Calculated properties

Task: estimate the r2SCAN result for hexagonal Sc5Ru3 (space group P63/mcm, No. 193).
Answer: plasma energy ħω_p 2.61 eV, v_F,rms 2.75 ×10⁵ m/s, figure of merit ρ_0λ 21.4 ×10⁻¹⁶ Ω m², min. plasma freq. 2.11 eV, largest intraband plasma frequency 3.40 eV and figure of merit ρλ along the optimal transport axis 12.2 ×10⁻¹⁶ Ω m²

Q: What does r2SCAN give for monoclinic Ca2PdRuO6 (space group C2/m, No. 12)?
A: The plasma energy ħω_p is 2.08 eV, the v_F,rms is 4.29 ×10⁵ m/s, the figure of merit ρ_0λ is 54.0 ×10⁻¹⁶ Ω m², the min. plasma freq. is 1.80 eV, the largest intraband plasma frequency is 2.27 eV and the figure of merit ρλ along the optimal transport axis is 46.9 ×10⁻¹⁶ Ω m².

Q: What does r2SCAN give for tetragonal Ba2MgZn4In3 (space group P-4m2, No. 115)?
A: The plasma energy ħω_p is 4.50 eV, the v_F,rms is 6.38 ×10⁵ m/s, the figure of merit ρ_0λ is 16.4 ×10⁻¹⁶ Ω m², the min. plasma freq. is 4.16 eV, the largest intraband plasma frequency is 4.65 eV and the figure of merit ρλ along the optimal transport axis is 14.7 ×10⁻¹⁶ Ω m².

Task: estimate the r2SCAN result for cubic Pd6Zn2B (space group Fm-3m, No. 225).
Answer: plasma energy ħω_p 4.46 eV, v_F,rms 6.42 ×10⁵ m/s and figure of merit ρ_0λ 17.3 ×10⁻¹⁶ Ω m²

Task: estimate the r2SCAN result for orthorhombic ordered In0.5Ga1.5Sn (space group Cmmm, No. 65).
Answer: plasma energy ħω_p 9.88 eV, v_F,rms 14.0 ×10⁵ m/s, figure of merit ρ_0λ 7.38 ×10⁻¹⁶ Ω m², min. plasma freq. 9.79 eV, largest intraband plasma frequency 9.93 eV and figure of merit ρλ along the optimal transport axis 7.25 ×10⁻¹⁶ Ω m²

Task: estimate the r2SCAN result for hexagonal Zr4ZnAlN2 (space group P-6m2, No. 187).
Answer: plasma energy ħω_p 2.73 eV, v_F,rms 3.67 ×10⁵ m/s, figure of merit ρ_0λ 25.7 ×10⁻¹⁶ Ω m², min. plasma freq. 2.29 eV, largest intraband plasma frequency 2.93 eV and figure of merit ρλ along the optimal transport axis 23.8 ×10⁻¹⁶ Ω m²

Q: What does r²SCAN+rVV10 give for monoclinic AuSb2S2 (space group P21/m, No. 11)?
A: The plasma energy ħω_p is 2.52 eV, the v_F,rms is 6.04 ×10⁵ m/s, the figure of merit ρ_0λ is 51.2 ×10⁻¹⁶ Ω m², the min. plasma freq. is 0.69 eV, the largest intraband plasma frequency is 3.84 eV and the figure of merit ρλ along the optimal transport axis is 24.1 ×10⁻¹⁶ Ω m².

Q: What does r2SCAN give for Ca2PdZn4Ge3 (space group P-4m2)?
A: The plasma energy ħω_p is 4.16 eV, the v_F,rms is 6.46 ×10⁵ m/s, the figure of merit ρ_0λ is 20.4 ×10⁻¹⁶ Ω m², the min. plasma freq. is 2.94 eV, the largest intraband plasma frequency is 4.65 eV and the figure of merit ρλ along the optimal transport axis is 16.4 ×10⁻¹⁶ Ω m².